DFT results

Compound & Space group & Method & Energy offset between the first and second valence bands [eV] \\
\hline
Ba2 F2 Te1 & I4/mmm, tetragonal & r2SCAN+rVV10 & 0.00 \\
C$_{14}$H$_{18}$Cl$_2$N$_2$S$_2$ & P2$_1$/c, monoclinic & r2SCAN+rVV10 & 0.00 \\
Br2 Fr1 Na1 & P4/nmm, tetragonal & r2SCAN+rVV10 & 0.00 \\
Ba1 Lu2 O4 & Pnma, orthorhombic & DFT-r2SCAN & 0.00 \\
Ag1 F6 Pb1 Tl1 & P4$_2$nm, tetragonal & DFT-r2SCAN & 0.00 \\
Ba2 O1 Se3 Zr1 & Immm, orthorhombic & r2SCAN+rVV10 & 0.27 \\
FrLuF4 & C2/c & DFT-r2SCAN & 0.00 \\
Br6 Hf1 Tl2 & R$\bar{3}$, rhombohedral & r2SCAN+rVV10 & 0.08 \\
Cs2 F5 Na1 O1 Sn1 & I4mm, tetragonal & DFT-r2SCAN & 0.00 \\
Ac1 Bi2 K3 S6 & C2/m, monoclinic & r2SCAN+rVV10 & 0.06 \\
Cu1 La1 P2 Zn1 & P3m1, trigonal & DFT-r2SCAN & 0.00 \\
Br8 Ga2 In1 Rb1 & P$\bar{3}$, trigonal & r2SCAN+rVV10 & 0.95 \\
O6 Sb1 Sc1 Sr2 & I4/m, tetragonal & DFT-r2SCAN & 0.00 \\
Ba2 Cl7 Er1 & P2$_1$/c, monoclinic & r2SCAN+rVV10 & 0.00 \\
Dy1 Er1 Li2 S4 & P2/m, monoclinic & DFT-r2SCAN & 0.05 \\
C1 Cd1 F1 K1 O3 & P$\bar{6}$c2, hexagonal & DFT-r2SCAN & 0.00 \\
Ag2 Br8 Se1 & P$\bar{1}$, triclinic & r2SCAN+rVV10 & 0.26 \\
Bi1 Mg2 Na3 O6 & C2/m, monoclinic & DFT-r2SCAN & 0.00 \\
K3 P1 S3 & P2$_1$3, cubic & r2SCAN+rVV10 & 0.00 \\
Cu1 I4 Li3 & I$\bar{4}$2m, tetragonal & r2SCAN+rVV10 & 0.00 \\
La1 Na1 O8 Se2 & P$\bar{1}$, triclinic & DFT-r2SCAN & 0.06 \\
C$_{17}$H$_{11}$NO & P$\bar{1}$, triclinic & r2SCAN+rVV10 & 0.00 \\
BaH2P2O6·2H2O & C2221 & DFT-r2SCAN & 0.00 \\
Ag2 Cl6 Hf1 & P$\bar{3}$1m, trigonal & r2SCAN+rVV10 & 0.00 \\
Ca1 F2 & P$\bar{6}$2m, hexagonal & DFT-r2SCAN & 0.00 \\
Al2 Ba1 S4 & P4/nbm, tetragonal & r2SCAN+rVV10 & 0.00 \\
SrLaGaO4 & I4mm & DFT-r2SCAN & 0.06 \\
Pb5(PO4)3Br & P63/m & DFT-r2SCAN & 0.00 \\
KSr2LaTe4 & P2/m & r2SCAN+rVV10 & 0.00 \\
Mo1 O12 P2 Zr2 & Pbcn, orthorhombic & DFT-r2SCAN & 0.00 \\
Tb2Si2O7 & P-1 & DFT-r2SCAN & 0.06 \\
ordered Ba$_{0.5}$Sr$_{0.5}$CdF$_4$ & I$\bar{4}$, tetragonal & DFT-r2SCAN & 0.00 \\